Simulation summary

At the HSE06 + spin-orbit coupling level, electrons in In2AlP3 (I-4m2) shows a maximum S²σ/τ at 300 K for abs(S) ≥ 100 μV/K of 7.5 ×10¹⁰ W/(m K² s) and a maximum S²σ/τ at 600 K for abs(S) ≥ 100 μV/K of 30 ×10¹⁰ W/(m K² s).
According to HSE06 + spin-orbit coupling, electrons in SrCaLaBiO6 (Pc) has a maximum PF/τ at 300 K of 5.3 ×10¹⁰ W/(m K² s), a maximum PF/τ at 600 K of 16 ×10¹⁰ W/(m K² s) and a maximum PF/τ at 900 K of 24 ×10¹⁰ W/(m K² s).
At the HSE06 + spin-orbit coupling level, conduction electrons in rhombohedral RhAlF$_{6}$ (R$\bar{3}$) shows a maximum PF/τ at 300 K of 18 ×10¹⁰ W/(m K² s), a maximum PF/τ at 600 K of 22 ×10¹⁰ W/(m K² s) and a maximum PF/τ at 900 K of 19 ×10¹⁰ W/(m K² s).
According to HSE06 + spin-orbit coupling, conduction electrons in CsCl-type AgLi has a maximum PF/τ at 300 K of 1.4 ×10¹⁰ W/(m K² s), a maximum PF/τ at 600 K of 4.0 ×10¹⁰ W/(m K² s) and a maximum PF/τ at 900 K of 8.3 ×10¹⁰ W/(m K² s).